1. monoclinic KAgF₅ (C2/m, #12): r²SCAN modulus of rigidity 16.9 GPa, elastic modulus (E) 42.1 GPa, Poisson ratio (ν) 0.25, volumetric mass density 3.90 g/cm^3, B 21.8 GPa, universal elastic anisotropy (AU) 4.1
2. triclinic Zn₂(BO₃)(OH)·H₂O (P1, #1): r²SCAN+rVV10 E_exf (unrelaxed layer) 134.2 meV Å⁻², centre-to-centre layer separation in the crystal 5.80 Å, closest atomic contact between neighboring layers 1.67 Å
3. EuAuGe (Imm2): r²SCAN magnitude of the spin contribution to the europium magnetic moment in the presence of SOC 6.77 Bohr magnetons, total spin moment M_spin with spin–orbit coupling (SOC) 7.05 μB per formula unit
4. C23H15NO (P-1): r²SCAN+rVV10 shifted to the HSE06 gap index of refraction at 19° to the b-axis for a wavelength of 589 nm 1.79, n at 589 nm along the indicatrix axis 23° from the crystallographic c axis 1.95, 589 nm refractive index along an indicatrix axis inclined at 27° to a 4.86
5. monoclinic ZrO₂(111) grown on tetragonal Rb₂HgO₂(001): r²SCAN+rVV10 work of separation (WoS) 0.267 J m-2, shortest interatomic distance across the interface 2.84 Å, interface dipole potential step ΔV 0.554 eV
6. BaAuIn (P-6m2): HSE Debye temperature (elastic) 144.0 K
7. Rb2LiInBr2Cl4 (P-1): GGA-PBEsol Debye temperature (elastic) 144.3 K
8. monoclinic Ca₂CrVO₆ (P2₁/c, #14): r²SCAN+U and HSE06 highest infrared-active longitudinal optical mode frequency 794 1/cm
9. hexagonal Sm₃MgAlS₇ (P6₃, #173): r²SCAN ab-plane hole mass 0.95 m₀, hole effective mass along c 1.6 m₀
10. tetragonal Au₂SnSb (P4/mmm, #123): r²SCAN atomic volume 23.1 Å3/atom
11. monoclinic Pb(SCN)₂ (C2/c, #15): r²SCAN+rVV10 elastic tensor component C44 17.7 GPa, elastic tensor component C55 13.2 GPa, elastic tensor component C66 26.2 GPa, elastic tensor component C15 -8.7 GPa, elastic tensor component C25 -7.8 GPa, elastic tensor component C35 -7.2 GPa
12. tetragonal Ba₂Sc₂Sb₂P (I4/mmm, #139): r²SCAN+rVV10 interband contribution to ε2 at 0.5 eV 19, interband contribution to ε2 at 0.75 eV 7.7, interband contribution to ε2 at 1 eV 4.7, interband contribution to ε2 at 1.25 eV 6.5, interband contribution to ε2 at 1.5 eV 6.7, interband contribution to ε2 at 2 eV 9.8
13. orthorhombic YMoN₃ (Pna2₁, #33): HSE calculated smallest direct gap 2.16 eV
14. alpha-Zn₃(PO₄)₂: r²SCAN Fröhlich α (electrons) 2.44, electron polaron stabilization energy 138 meV, polaron effective mass m*p (electron) 0.73 m₀, αh 7.25, mean energy of the longitudinal polar phonons 55 meV
15. tetragonal Cu₂GaBSe₄ (I4̄, #82): r²SCAN average Bader volume of Cu 14.9 Å³, average Bader volume of Ga 14.4 Å³, average Bader volume of B 7.2 Å³, average Bader volume of Se 25.7 Å³
16. Ti3Ta2Mo3 (Immm): r²SCAN EFG tensor eigenvalue Vzz for Ta 6.74 ×10²¹ V/m², EFG asymmetry parameter η at the Ta site 0.01, absolute value of the nuclear quadrupole coupling constant of tantalum 516 MHz, position of the highest-frequency peak in the tantalum NQR spectrum 111 MHz